First-principles data

Formula & Symmetry & Theory & Net magnetic moment [μB/formula unit] \\
\hline
Ir2CuP2Br & I4/mmm & DFT-r2SCAN & 0.00 \\